{"formula": "Mn-Fe-Ga compound Mn5Fe5Ga2", "sg": "C2/m", "xc": "r2SCAN", "cell volume [Å³]": 313.0, "number of formula units Z": 2, "volume per atom [Å³]": 13.04}
{"formula": "Sr2ZnGeN", "sg": "P2_1/m", "xc": "PET-OMat-S (machine-learned potential)", "cell volume V [Å³]": 237.6, "number of atoms in the cell": 10}
{"formula": "Co-Ni-Al compound CoNi2Al3", "sg": "P4/mmm", "xc": "r2SCAN", "unit cell volume (Z = 1) [Å³]": 69.37, "volume per atom [Å³]": 11.56}
{"formula": "Ru-Al compound RuAl2", "sg": "I4/mmm", "xc": "PET-OMat-S (machine-learned potential)", "unit cell volume [Å³]": 84.05, "number of formula units Z": 2}
{"formula": "FeO", "sg": "P21/c", "xc": "r2SCAN+U", "unit-cell volume [Å³]": 82.48, "number of formula units Z": 4}
{"formula": "shandite Ni3Pb2S2", "xc": "LDA", "cell volume (hexagonal axes, 21 atoms) [Å³]": 343.9, "volume per atom [Å³]": 16.37}
{"formula": "hafnium zirconium vanadium nitride (Hf2Zr3VN6)", "sg": "C2", "xc": "SevenNet-0 (machine-learned potential)", "unit cell volume [Å³]": 279.8, "number of atoms in the cell": 24, "volume per atom [Å³]": 11.66}
{"formula": "YBrCl2", "sg": "C2/m", "xc": "r2SCAN+rVV10", "volume of the unit cell [Å³]": 502.6, "number of atoms in the cell": 16}
{"formula": "Fe-Co compound Fe8Co", "sg": "I4/mmm", "xc": "PET-OMat-S (machine-learned potential)", "volume of the unit cell (18 atoms) [Å³]": 206.8}
{"formula": "BaMn(SeO4)2", "sg": "P321", "xc": "r2SCAN", "unit cell volume [Å³]": 190.2, "number of atoms in the cell": 12}
{"formula": "Pt-Au-Ag compound PtAuAg2", "sg": "R-3m", "xc": "MACE-MPA-0 (machine-learned potential)", "unit cell volume (hexagonal axes) [Å³]": 205.3, "number of formula units Z": 3}
{"formula": "ytterbium", "sg": "Fm-3m", "xc": "r2SCAN0", "conventional cell volume (4 atoms) [Å³]": 173.7, "volume per atom [Å³]": 43.42}
{"formula": "calcium zinc mercury arsenide (Ca4Zn3HgAs4)", "sg": "P1", "xc": "MACE-MPA-0 (machine-learned potential)", "cell volume [Å³]": 289.0, "number of formula units Z": 1}
{"formula": "sodium silicide", "sg": "C2/c", "xc": "vdW-DF-cx", "unit cell volume (32 atoms) [Å³]": 756.7, "volume per atom [Å³]": 23.65}
{"formula": "sodium hexathiohypodiphosphate", "sg": "C2/m", "xc": "r2SCAN", "unit-cell volume [Å³]": 540.7, "number of atoms in the cell": 24}
{"formula": "AlB3P4", "sg": "P-6m2", "xc": "MACE-MPA-0+D3(BJ) (machine-learned potential)", "remark": "doubtful: it relaxed to a cell whose proportions differ from the given one's by over 8%", "unit cell volume (8 atoms) [Å³]": 124.6}
{"formula": "AlB2-type hafnium diboride", "sg": "P6/mmm", "xc": "PBE", "cell volume [Å³]": 29.83, "number of atoms in the cell": 3, "volume per atom [Å³]": 9.943}
{"formula": "Li2NiO3", "sg": "C2/m", "xc": "PBE", "unit cell volume (Z = 4) [Å³]": 197.0, "volume per atom [Å³]": 8.210}
{"formula": "InAlP2", "sg": "I-42d", "xc": "LAK", "volume of the unit cell [Å³]": 375.7, "number of formula units Z": 4}
{"formula": "niobium vanadium indium carbide (NbVInC)", "sg": "P-3m1", "xc": "mBEEF", "volume of the conventional unit cell (8 atoms) [Å³]": 115.2, "volume per atom [Å³]": 14.40}
{"formula": "TaSi4C4Sn", "sg": "P3m1", "xc": "r2SCAN-L", "conventional cell volume (10 atoms) [Å³]": 129.4}
{"formula": "titanium cobalt silicide (TiCoSi)", "sg": "Pnma", "xc": "r2SCAN", "unit-cell volume [Å³]": 154.4, "number of formula units Z": 4}
{"formula": "Ta2ZrCN2", "sg": "Cm", "xc": "PBE", "conventional cell volume [Å³]": 297.9, "number of formula units Z": 4}
{"formula": "rhombohedral aluminum carbide", "xc": "PBEsol", "volume of the unit cell (hexagonal axes) [Å³]": 241.2, "number of formula units Z": 3}